formula & space group & case & theory & remark & result \\
\hline
mercury tin sulfide HgSnS & Cmcm & hole-type charge carriers & HSE06 with spin–orbit coupling & - & Seebeck coefficient at 900 K (doping 1e+18 per cm³) -16 μV/K; Seebeck coefficient at 900 K (doping 1e+19 per cm³) -15 μV/K; Seebeck coefficient at 900 K (doping 1e+20 per cm³) -3 μV/K; Seebeck coefficient at 900 K (doping 1e+21 per cm³) 41 μV/K \\
O5 Te1 W1 & Cc & free carriers (electrons) & HSE06 with spin–orbit coupling & - & Seebeck coefficient at 900 K (doping 1e+18 per cm³) -802 μV/K; Seebeck coefficient at 900 K (doping 1e+19 per cm³) -603 μV/K; Seebeck coefficient at 900 K (doping 1e+20 per cm³) -405 μV/K; Seebeck coefficient at 900 K (doping 1e+21 per cm³) -205 μV/K \\
bismuth zinc zirconium oxide Bi$_2$ZnZrO$_6$ & R3 & free carriers (electrons) & HSE06 with spin–orbit coupling & - & Seebeck coefficient at 900 K (doping 1e+18 per cm³) -696 μV/K; Seebeck coefficient at 900 K (doping 1e+19 per cm³) -498 μV/K; Seebeck coefficient at 900 K (doping 1e+20 per cm³) -302 μV/K; Seebeck coefficient at 900 K (doping 1e+21 per cm³) -123 μV/K \\
O7 S2 Zn1 & P$\bar{1}$ & free carriers (electrons) & HSE06 with spin–orbit coupling & - & Seebeck coefficient at 900 K (doping 1e+18 per cm³) -559 μV/K; Seebeck coefficient at 900 K (doping 1e+19 per cm³) -362 μV/K; Seebeck coefficient at 900 K (doping 1e+20 per cm³) -176 μV/K \\
sodium zirconium fluoride Na$_5$Zr$_2$F$_{13}$ & C2/m & hole-type charge carriers & r²SCAN with spin–orbit coupling & The holes are so heavy that they may hop rather than move in bands, which the calculation assumes & Seebeck coefficient at 900 K (doping 1e+18 per cm³) 856 μV/K; Seebeck coefficient at 900 K (doping 1e+19 per cm³) 658 μV/K; Seebeck coefficient at 900 K (doping 1e+20 per cm³) 459 μV/K; Seebeck coefficient at 900 K (doping 1e+21 per cm³) 260 μV/K \\
As2 O1 Yb4 & I4/mmm & free carriers (electrons) & r²SCAN with spin–orbit coupling & The undoped crystal's own electrons and holes change the coefficient by 10 μV/K or more up to 10²⁰ per cm³ at 300 K, up to 10²¹ at 600 K and up to 10²¹ at 900 K, and the second set's often at heavier doping and lower temperature too. Those values hang on the overlap, and on giving electrons and holes the same relaxation time. r2SCAN can close a real gap & Seebeck coefficient at 900 K (doping 1e+18 per cm³) -103 μV/K; Seebeck coefficient at 900 K (doping 1e+19 per cm³) -103 μV/K; Seebeck coefficient at 900 K (doping 1e+20 per cm³) -102 μV/K; Seebeck coefficient at 900 K (doping 1e+21 per cm³) -93 μV/K \\
sodium samarium bromide Na$_3$SmBr$_6$ & R$\bar{3}$ & free carriers (electrons) & HSE06 hybrid DFT & - & Seebeck coefficient at 900 K (doping 1e+18 per cm³) -814 μV/K; Seebeck coefficient at 900 K (doping 1e+19 per cm³) -616 μV/K; Seebeck coefficient at 900 K (doping 1e+20 per cm³) -417 μV/K; Seebeck coefficient at 900 K (doping 1e+21 per cm³) -217 μV/K \\
Ca2ZrSi4O12 & P21/m & holes & HSE06 with spin–orbit coupling & - & Seebeck coefficient at 900 K (doping 1e+18 per cm³) 800 μV/K; Seebeck coefficient at 900 K (doping 1e+19 per cm³) 602 μV/K; Seebeck coefficient at 900 K (doping 1e+20 per cm³) 404 μV/K; Seebeck coefficient at 900 K (doping 1e+21 per cm³) 207 μV/K \\
rubidium tin oxide Rb$_2$Sn$_2$O$_3$ & R$\bar{3}$m & free carriers (electrons) & r²SCAN with spin–orbit coupling & - & Seebeck coefficient at 900 K (doping 1e+18 per cm³) -574 μV/K; Seebeck coefficient at 900 K (doping 1e+19 per cm³) -380 μV/K; Seebeck coefficient at 900 K (doping 1e+20 per cm³) -207 μV/K; Seebeck coefficient at 900 K (doping 1e+21 per cm³) -85 μV/K \\
ordered Ba$_3$As$_{0.5}$P$_{1.5}$ & R3 & hole-type charge carriers & HSE06 with spin–orbit coupling & - & Seebeck coefficient at 900 K (doping 1e+18 per cm³) 792 μV/K; Seebeck coefficient at 900 K (doping 1e+19 per cm³) 605 μV/K; Seebeck coefficient at 900 K (doping 1e+20 per cm³) 407 μV/K; Seebeck coefficient at 900 K (doping 1e+21 per cm³) 211 μV/K \\
calcium magnesium selenide Ca$_5$MgSe$_6$ & C2/m & hole-type charge carriers & r²SCAN with spin–orbit coupling & - & Seebeck coefficient at 900 K (doping 1e+18 per cm³) 644 μV/K; Seebeck coefficient at 900 K (doping 1e+19 per cm³) 446 μV/K; Seebeck coefficient at 900 K (doping 1e+20 per cm³) 254 μV/K; Seebeck coefficient at 900 K (doping 1e+21 per cm³) 104 μV/K \\
Ba2 F5 O8 Si2 Y3 & Pba2 & hole-type charge carriers & HSE06 with spin–orbit coupling & The holes are so heavy that they may hop rather than move in bands, which the calculation assumes & Seebeck coefficient at 900 K (doping 1e+18 per cm³) 791 μV/K; Seebeck coefficient at 900 K (doping 1e+19 per cm³) 592 μV/K; Seebeck coefficient at 900 K (doping 1e+20 per cm³) 394 μV/K; Seebeck coefficient at 900 K (doping 1e+21 per cm³) 193 μV/K \\
potassium sodium oxide KNaO & P4/nmm & hole-type charge carriers & r²SCAN with spin–orbit coupling & - & Seebeck coefficient at 900 K (doping 1e+18 per cm³) 929 μV/K; Seebeck coefficient at 900 K (doping 1e+19 per cm³) 731 μV/K; Seebeck coefficient at 900 K (doping 1e+20 per cm³) 533 μV/K; Seebeck coefficient at 900 K (doping 1e+21 per cm³) 337 μV/K \\
potassium tin arsenide KSnAs & P6$_3$mc & hole-type charge carriers & HSE06 with spin–orbit coupling & - & Seebeck coefficient at 900 K (doping 1e+18 per cm³) 530 μV/K; Seebeck coefficient at 900 K (doping 1e+19 per cm³) 385 μV/K; Seebeck coefficient at 900 K (doping 1e+20 per cm³) 197 μV/K \\
cesium neodymium telluride CsNdTe$_2$ & R$\bar{3}$m & hole-type charge carriers & HSE06 hybrid DFT & - & Seebeck coefficient at 900 K (doping 1e+18 per cm³) 651 μV/K; Seebeck coefficient at 900 K (doping 1e+19 per cm³) 453 μV/K; Seebeck coefficient at 900 K (doping 1e+20 per cm³) 259 μV/K; Seebeck coefficient at 900 K (doping 1e+21 per cm³) 101 μV/K \\
lanthanum copper aluminum sulfide La$_2$CuAlS$_5$ & Cmc2$_1$ & hole-type charge carriers & r²SCAN with spin–orbit coupling & - & Seebeck coefficient at 900 K (doping 1e+18 per cm³) 702 μV/K; Seebeck coefficient at 900 K (doping 1e+19 per cm³) 508 μV/K; Seebeck coefficient at 900 K (doping 1e+20 per cm³) 314 μV/K; Seebeck coefficient at 900 K (doping 1e+21 per cm³) 147 μV/K \\